Computed values

Calculations on orthorhombic CsMgAgSe2 [Cmme] with r2SCAN+D3(BJ) yield a cell volume (20 atoms) of 590.2 Å³. Calculations on orthorhombic SrAl2S4 (strontium thioaluminate) [Cccm] with PET-OMat-S (machine-learned potential) yield a unit-cell volume of 675.3 Å³ and a number of formula units Z of 4. Calculations on orthorhombic ScCo2BSi [Fmm2] with MACE-MPA-0 (machine-learned potential) yield a conventional cell volume of 237.9 Å³ and a number of formula units Z of 4. Calculations on orthorhombic Pt2Al3Ge [Pnma] with DFT (r2SCAN) yield a unit cell volume of 411.6 Å³ and a number of formula units Z of 4. Calculations on LiLa2ScS5 [Cmc21] with DFT (PBE) yield a unit-cell volume (Z = 4) of 774.7 Å³ and a volume per atom of 21.52 Å³. Calculations on C15 ScAl2 [Fd-3m] with LAK yield a unit cell volume (24 atoms) of 433.9 Å³. Calculations on orthorhombic CeNiAlGa3 [Cmcm] with DFT (PBEsol) yield a unit-cell volume (24 atoms) of 405.8 Å³. With PET-OMAD-S (machine-learned potential), we obtain for Ti4Ru5Si [P4/mmm] a unit cell volume of 137.1 Å³ and a number of formula units Z of 1. Calculations on hexagonal La4Al3 [P6/mmm] with DFT (r2SCAN) yield a volume of the unit cell (7 atoms) of 194.2 Å³. Calculations on AlB2-type ScB2 [P6/mmm] with PW91 yield a unit cell volume of 30.05 Å³, a number of atoms in the cell of 3 and a volume per atom of 10.02 Å³. With AM05, we obtain for orthorhombic WRuIrRh [Pmmm] a cell volume (4 atoms) of 55.41 Å³. With r2SCANh, we obtain for M'-yttrium orthotantalate [P2/c] a unit-cell volume of 146.4 Å³ and a number of atoms in the cell of 12.